r2SCAN meta-GGA predicts that O2 Sb1 [P-6m2, hexagonal] has a cell volume (18 atoms) of 292.7 Å³.